Calculated properties

| crystal | symmetry | method | result |
|---|---|---|---|
| LaPd2Pt2Ag | Imm2 | GGA-PBEsol | unit cell volume (12 atoms) 215.3 Å³; volume per atom 17.94 Å³ |
| Tl2GeSe3 | P-1 | r2SCAN meta-GGA | unit cell volume (12 atoms) 365.8 Å³ |
| SiGe | Imm2 | GGA-PBE | unit cell volume 187.1 Å³; number of formula units Z 4 |
| TaV2RuCN3 | P3m1 | GGA-PBE | unit cell volume 77.46 Å³; number of formula units Z 1; volume per atom 9.683 Å³ |
| alpha-CoI2 | P-3m1 | GGA-PBE | unit cell volume (3 atoms) 96.33 Å³ |
| Hf3ZnN | Cmcm | r2SCAN meta-GGA | unit cell volume (20 atoms) 325.0 Å³ |
| GeSi3O8 | Immm | GGA-PBEsol | unit cell volume (24 atoms) 197.9 Å³ |
| Cs4SbFeO5 | Cm | PBE+U | unit cell volume (Z = 2) 647.5 Å³; volume per atom 29.43 Å³ |
| Rb4La3PuO8 | R-3m | r2SCAN meta-GGA | unit cell volume (hexagonal axes) 933.1 Å³; number of atoms in the cell 48; volume per atom 19.44 Å³ |
| RbNiNb2O7 | Pmc21 | PBE+U | unit cell volume 312.6 Å³; number of atoms in the cell 22 |
| Li5Y2Al3Si4 | Immm | GGA-PBE | unit cell volume (Z = 2) 498.4 Å³ |
| hexagonal CoNiP | - | SCAN+rVV10 | unit cell volume 93.45 Å³; number of formula units Z 3 |
| antiferroelectric orthorhombic NaNbO3 | Pbcm | HSE06+D3 | unit cell volume (40 atoms) 458.0 Å³; volume per atom 11.45 Å³ |
| HfCu2 | P6/mmm | optB86b-vdW | unit cell volume 44.45 Å³; number of formula units Z 1; volume per atom 14.82 Å³ |
| LiScPtSn | F-43m | GGA-PBEsol | unit cell volume (Z = 4) 267.6 Å³ |
| antiperovskite Nd3AlC | - | r2SCAN meta-GGA | unit cell volume 132.8 Å³; number of formula units Z 1 |
| Ti4Se5S3 | Pm | HSE06+D3(BJ) | unit cell volume (12 atoms) 236.9 Å³ |
| Cs2NiF6 | Fm-3m | HSE06 hybrid DFT | unit cell volume 736.6 Å³; number of atoms in the cell 36 |
| Mg2SnZnSe4 | C2/m | PET-OMat-S+D3(BJ) (machine-learned potential) | unit cell volume 341.9 Å³; number of formula units Z 2; volume per atom 21.37 Å³ |
| TaNb2N3 | Amm2 | vdW-DF2 | unit cell volume (12 atoms) 139.4 Å³ |
| Cu6Si | P4/mmm | GGA-PBEsol | unit cell volume (7 atoms) 86.38 Å³ |
| SrCaMo2O8 | I-4 | GGA-PBEsol | unit cell volume 326.6 Å³; number of formula units Z 2 |
| SrSiO3 | Pm-3m | r²SCAN0 | unit cell volume (5 atoms) 48.00 Å³ |
| SnH4 | I-43m | SevenNet-0+D3(BJ) (machine-learned potential) | unit cell volume 191.8 Å³; number of atoms in the cell 10; volume per atom 19.18 Å³ |